{"compound": "Fe3TlTe3", "space_group": "P21/m, #11", "method": "r2SCAN", "partial DOS of Tl 6s states at E_F per eV and Tl atom": 0.056, "partial DOS of Tl 6p states at E_F per eV and Tl atom": 0.16, "partial DOS of Fe 3d states at E_F per eV and Fe atom": 0.58, "partial DOS of Te 5s states at E_F per eV and Te atom": 0.010, "partial DOS of Te 5p states at E_F per eV and Te atom": 0.85}
{"compound": "Cr2Rh6Ir", "space_group": "C2/m", "method": "r2SCAN", "partial DOS of Cr 3d states at E_F per eV and Cr atom": 0.82, "partial DOS of Rh 4d states at E_F per eV and Rh atom": 0.87, "partial DOS of Ir 5d states at E_F per eV and Ir atom": 0.78}